DFT results

Q: What does r²SCAN+rVV10 give for UAcPb2S6 (space group R3)?
A: The shortest U–S distance is 2.62 Å, the shortest Pb–S distance is 2.89 Å and the shortest Ac–S distance is 2.92 Å.

Task: estimate the Boltzmann equation in r²SCAN+rVV10 result for TlSbP2S6 (space group P21).
Answer: ratio of coherence conductivity κc to total lattice thermal conductivity κL at 300 K (BTE with the r2SCAN functional) 20.69 %, r2SCAN Boltzmann-transport lattice thermal conductivity anisotropy (highest/lowest direction) at 300 K 1.48, r2SCAN BTE phonon thermal conductivity κph in the direction of poorest heat conduction at 300 K 0.47 W/m·K, ⟨Γ/ω⟩ (phonon BTE, r2SCAN, 300 K) 3.87 % and Tr(κL)/3 at 300 K from DFT (r2SCAN) and the Boltzmann transport equation 0.56 W/m·K